Calculated properties

- ZrTi5Co6 (Cmmm): r2SCAN + SOC Zr orbital moment for magnetization along the b axis -0.003 μB
- Mn3Ni9Ga4 (Pm-3m): r2SCAN + SOC local orbital moment on Mn for spin quantisation along the a axis 0.011 μB
- Cu3NiS4 (I-42m): r2SCAN + SOC m_orb(Ni) for M ∥ c 0.067 μB, Ni orbital moment for magnetization along [110] 0.068 μB
- TiV3Ru4 (Pmmm): r2SCAN + SOC Ti orbital moment for magnetization along the b axis -0.004 μB, local orbital moment on Ti for spin quantisation along the a axis -0.002 μB
- Co2Rh3Pt3 (Pmmm): r2SCAN + SOC Co orbital moment for magnetization along the b axis 0.074 μB, local orbital moment on Co for spin quantisation along the a axis 0.066 μB
- HfNbV (Imma): r2SCAN + SOC m_orb(V) for M ∥ c -0.040 μB
- V4AuGaN2 (P-6m2): r2SCAN + SOC m_orb(Au) for M ∥ c 0.022 μB, local orbital moment on Au for spin quantisation along the a axis 0.014 μB
- La2MnAuN (P4/mmm): r2SCAN + SOC Au orbital moment for magnetization along [110] -0.001 μB
- TlMnRuO6 (P312): r2SCAN + SOC m_orb(O) for M ∥ [0 0.12 1] 0.003 μB
- GaCrRuO6 (P4_2nm): r2SCAN + SOC m_orb(Cr) for M ∥ c -0.035 μB
- CoAgZn2 (P4/mmm): r2SCAN + SOC m_orb(Co) for M ∥ c 0.062 μB, local orbital moment on Co for spin quantisation along the a axis 0.065 μB
- NiTa8C4S8 (R-3m): r2SCAN + SOC m_orb(Ni) for M ∥ c 0.063 μB, local orbital moment on Ni for spin quantisation along the a axis 0.062 μB
- CoRu3 (P6_3/mmc): r2SCAN + SOC m_orb(Co) for M ∥ c 0.056 μB, Co orbital moment for magnetization along [210] 0.048 μB
- CrNbO4 (C2/m): r2SCAN + SOC Cr orbital moment for magnetization along the b axis -0.029 μB
- VS2 (R3m): r2SCAN + SOC m_orb(V) for M ∥ c -0.008 μB, local orbital moment on V for spin quantisation along the a axis -0.004 μB
- SrCoNiSi2 (I-4m2): r2SCAN + SOC m_orb(Ni) for M ∥ c 0.013 μB, local orbital moment on Ni for spin quantisation along the a axis 0.003 μB